Computed values

Cu-covered Ir(111) under a strain of +1.5% at 400 °C
functional: PBE
lowest exchange energy Eex with the second layer: 0.80 eV
energy of CO adsorption: -1.06 eV
metal–adsorbate stretching frequency of CO adsorbed atop: 420 cm-1
C-O stretch freq. (CO, top site): 2047 cm-1